Simulation summary

Calculations on LiAgO2 in C2/c, No. 15 with DFT-HSE06 yield a unit cell volume of 190.8 Å³ and a number of atoms in the cell of 16.